DFT results

We ran r²SCAN+rVV10 on orthorhombic SiAs₂ in Pbam, orthorhombic and found that its lowest optical phonon frequency ω_opt(Γ) is 20 cm⁻¹, its highest zone-centre phonon wavenumber with the longitudinal-optical (LO) correction is 445 cm⁻¹ and its out-of-plane static dielectric constant is 9.09.

When Gd2WO6 in P212121 is calculated with r²SCAN+U, the lowest optical phonon frequency ω_opt(Γ) is 62 cm⁻¹.

We ran DFT (r2SCAN) on GdAgTi2O6 in Cmc21 and found that its lowest optical phonon frequency ω_opt(Γ) is 45 cm⁻¹.

We ran DFT (r2SCAN) on Ti2Mn3Si in P63/mmc and found that its lowest optical phonon frequency ω_opt(Γ) is 136 cm⁻¹ and its frequency of the highest optical mode at q = 0 neglecting LO–TO splitting is 452 cm⁻¹.

When Ta₂Mn₄O₉ in P-3c1, trigonal is calculated with r²SCAN+U, the lowest optical phonon frequency ω_opt(Γ) is 61 cm⁻¹.